DFT results

At the r²SCAN with spin–orbit coupling level, Sr2Cu2ZrS5 (#12) (remark: The undoped crystal's own electrons and holes change the coefficient by 10 μV/K or more up to 10¹⁸ per cm³ at 300 K, up to 10¹⁹ at 600 K and up to 10²⁰ at 900 K, and the second set's often at heavier doping and lower temperature too. Those values, of which some even have their sign reversed, hang on the gap, and on giving electrons and holes the same relaxation time. r2SCAN usually makes a gap too narrow. HSE06 gives these bands a gap of 0.91 eV) shows an undoped Seebeck coefficient α at 300 K (scattering rate ∝ DOS) of -209 uV/K, an undoped Seebeck coefficient α at 600 K (scattering rate ∝ DOS) of -143 uV/K and an undoped Seebeck coefficient α at 900 K (scattering rate ∝ DOS) of -127 uV/K.